HfFePt<sub>2</sub> (#139) / r²SCAN / interband ε2 (0.5 eV) 5.3 / interband ε2 (0.75 eV) 11 / interband ε2 (1 eV) 14 / interband ε2 (1.25 eV) 17 / interband ε2 (1.5 eV) 27 / interband ε2 (2 eV) 26
ordered Ga<sub>0.6</sub>Al<sub>0.4</sub>P<sub>0.4</sub>Sb<sub>0.6</sub> (#119) / HSE06 (remark: doubtful: it includes the strain energy of another functional's geometry) / energy of formation -0.33 eV/atom
high-temperature clinoenstatite (MgSiO3) (C2/c), electrons / r²SCAN + spin-orbit coupling / Seebeck coefficient at 900 K (doping 1e+18 per cm³) -532 μV/K / Seebeck coefficient at 900 K (doping 1e+19 per cm³) -336 μV/K / Seebeck coefficient at 900 K (doping 1e+20 per cm³) -154 μV/K
ordered Ba<sub>0.5</sub>Sr<sub>0.5</sub>Ag<sub>5</sub> (#47) / r²SCAN / mean Bader charge (Ba) 1.30 e / mean Bader charge (Sr) 1.44 e / mean Bader charge (Ag) -0.27 e
Cs<sub>11</sub>Sb<sub>3</sub>O<sub>13</sub> (#1) / r²SCAN / shear modulus 7 GPa / Young's modulus 18 GPa
Sr2Cu3Co2N3 (Pmmm) / r²SCAN / density 5.51 g/cm³ / energy above competing phases 134 meV/atom / cohesive energy 4.15 eV/atom / states at Fermi level 0.31 per eV per atom
CaLa2ZrSe6 (P-31m) / r²SCAN / volume 33.2 Å³/atom
zinc selenite (#61) / HSE06 / calculated least direct gap 5.79 eV / calculated band gap with spin-orbit coupling 5.78 eV
BaScTe<sub>3</sub> (#12) / r²SCAN+rVV10 / distance to the next valence band 0.18 eV
Ca10As2S7 (Cmc21), (130) surface / r²SCAN / surface energy 0.55 J/m2
Tl<sub>2</sub>VCl<sub>5</sub> (#123) / r²SCAN+U+rVV10 / hole mass (in the ab plane) 6.0 m_e / hole mass (along c) 5.5 m_e
RhPSe (#198), vacant P site (Va<sub>P</sub>) / r²SCAN with HSE06 band edges (remark: further charges may be stable) / transition level above valence band (+1/0) 0.84 eV / transition level below conduction band (+1/0) 1.00 eV